crystal; symmetry; method; ΔE vs. C2 order [meV atom⁻¹]
orthorhombic Ga1 In1 Li2 Se2 Te2; Aem2; GGA-PBEsol; 36.61